Computed values

[r2SCAN+U] CuWO₃F₂ in P2₁/m: unit cell volume = 177.9 Å³, number of formula units Z = 2
[DFT-HSE06] MoNi3Al2 in P4/mmm: unit cell volume = 72.10 Å³, number of formula units Z = 1
[DFT-r2SCAN] HfV5Ga6 in Cmmm: volume of the conventional unit cell = 359.3 Å³, number of formula units Z = 2
[PET-OMat-S (machine-learned potential)] NbW₂CN₂ in P6̄m2: unit cell volume = 64.06 Å³, number of atoms in the cell = 6
[DFT-r2SCAN] Cu2B3S4 in C2/m: unit cell volume = 485.3 Å³, number of atoms in the cell = 36
[PET-OMAD-S (machine-learned potential)] TaV₂N₃ (tantalum vanadium nitride) in R32: unit cell volume (hexagonal axes) = 165.7 Å³, number of formula units Z = 3
[optB88-vdW] intermetallic VAu₃ in Pm3̄m: cell volume V (Z = 1) = 69.88 Å³, volume per atom = 17.47 Å³
[DFT-r2SCAN] intermetallic Ca₂LaAu₃ in Cmmm: unit cell volume (Z = 2) = 295.6 Å³, volume per atom = 24.63 Å³